Calculated properties

r²SCAN+rVV10 predicts that tetragonal Bi2LiNa5 (space group No. 123) has a volume of the unit cell of 209.7 Å³, a number of atoms in the cell of 8 and a volume per atom of 26.21 Å³.